1. ordered Cs0.5Li0.5NH2 [P6222, hexagonal]: r²SCAN shifted to the HSE06 gap threshold energy for direct absorption of 1 per micrometer 3.80 eV, computed optical absorption onset relative to Eg 0.13 eV, threshold energy for direct absorption of 10 per micrometer 5.47 eV, linear absorption coefficient (direct transitions, 589 nm) 0.00 per μm, theoretical maximum power conversion efficiency of a 0.5 μm thick solar cell from direct absorption 0.3 %
2. C14H12O8Zn2 [I41/a, tetragonal]: r²SCAN+rVV10 shifted to the HSE06 gap threshold energy for direct absorption of 1 per micrometer 6.18 eV, computed optical absorption onset relative to Eg 0.13 eV, threshold energy for direct absorption of 10 per micrometer 6.55 eV, linear absorption coefficient (direct transitions, 589 nm) 0.00 per μm, theoretical maximum power conversion efficiency of a 0.5 μm thick solar cell from direct absorption 0.0 %
3. CuMgO8P2Sr [P-1, triclinic]: r²SCAN shifted to the HSE06 gap threshold energy for direct absorption of 1 per micrometer 4.39 eV, computed optical absorption onset relative to Eg 0.06 eV, threshold energy for direct absorption of 10 per micrometer 5.52 eV, linear absorption coefficient (direct transitions, 589 nm) 0.00 per μm, theoretical maximum power conversion efficiency of a 0.5 μm thick solar cell from direct absorption 0.0 %
4. HO4RbSe [P1, triclinic]: r²SCAN shifted to the HSE06 gap threshold energy for direct absorption of 1 per micrometer 6.51 eV, computed optical absorption onset relative to Eg 0.55 eV, threshold energy for direct absorption of 10 per micrometer 7.08 eV, linear absorption coefficient (direct transitions, 589 nm) 0.00 per μm, theoretical maximum power conversion efficiency of a 0.5 μm thick solar cell from direct absorption 0.0 %
5. NiO3Si [C2/c, monoclinic]: r²SCAN+U shifted to the HSE06 gap threshold energy for direct absorption of 1 per micrometer 5.31 eV, computed optical absorption onset relative to Eg 0.43 eV, threshold energy for direct absorption of 10 per micrometer 6.13 eV, linear absorption coefficient (direct transitions, 589 nm) 0.00 per μm, theoretical maximum power conversion efficiency of a 0.5 μm thick solar cell from direct absorption 0.0 %
6. Am2CuO14S2Te2 [P-1, triclinic]: r²SCAN shifted to the HSE06 gap threshold energy for direct absorption of 1 per micrometer 3.43 eV, computed optical absorption onset relative to Eg 0.03 eV, linear absorption coefficient (direct transitions, 589 nm) 0.00 per μm, theoretical maximum power conversion efficiency of a 0.5 μm thick solar cell from direct absorption 1.5 %
7. Ac2CrO6Sc [P21/c, monoclinic]: r²SCAN+U shifted to the HSE06 gap threshold energy for direct absorption of 1 per micrometer 5.21 eV, computed optical absorption onset relative to Eg 0.41 eV, threshold energy for direct absorption of 10 per micrometer 5.66 eV, linear absorption coefficient (direct transitions, 589 nm) 0.00 per μm, theoretical maximum power conversion efficiency of a 0.5 μm thick solar cell from direct absorption 0.0 %
8. C16H13NO3S [P-1, triclinic]: r²SCAN+rVV10 shifted to the HSE06 gap threshold energy for direct absorption of 1 per micrometer 4.05 eV, computed optical absorption onset relative to Eg 0.07 eV, threshold energy for direct absorption of 10 per micrometer 4.15 eV, linear absorption coefficient (direct transitions, 589 nm) 0.00 per μm, theoretical maximum power conversion efficiency of a 0.5 μm thick solar cell from direct absorption 0.0 %
9. C14H19N7 [P-1, triclinic]: r²SCAN+rVV10 shifted to the HSE06 gap threshold energy for direct absorption of 1 per micrometer 5.54 eV, computed optical absorption onset relative to Eg 0.07 eV, threshold energy for direct absorption of 10 per micrometer 5.65 eV, linear absorption coefficient (direct transitions, 589 nm) 0.00 per μm, theoretical maximum power conversion efficiency of a 0.5 μm thick solar cell from direct absorption 0.0 %
10. BBeLiO3 [P-1, triclinic]: r²SCAN shifted to the HSE06 gap threshold energy for direct absorption of 1 per micrometer 8.68 eV, computed optical absorption onset relative to Eg 0.53 eV, threshold energy for direct absorption of 10 per micrometer 8.89 eV, linear absorption coefficient (direct transitions, 589 nm) 0.00 per μm, theoretical maximum power conversion efficiency of a 0.5 μm thick solar cell from direct absorption 0.0 %
11. Cl6NbO4Pr3 [P63/m, hexagonal]: r²SCAN shifted to the HSE06 gap (remark: 4f levels left out) threshold energy for direct absorption of 1 per micrometer 4.81 eV, computed optical absorption onset relative to Eg 0.32 eV, threshold energy for direct absorption of 10 per micrometer 5.27 eV, linear absorption coefficient (direct transitions, 589 nm) 0.00 per μm, theoretical maximum power conversion efficiency of a 0.5 μm thick solar cell from direct absorption 0.0 %
12. Mn2O8Ra3 [R-3m, rhombohedral]: r²SCAN+U shifted to the HSE06 gap threshold energy for direct absorption of 1 per micrometer 3.54 eV, computed optical absorption onset relative to Eg 0.04 eV, threshold energy for direct absorption of 10 per micrometer 3.81 eV, linear absorption coefficient (direct transitions, 589 nm) 0.00 per μm, theoretical maximum power conversion efficiency of a 0.5 μm thick solar cell from direct absorption 1.1 %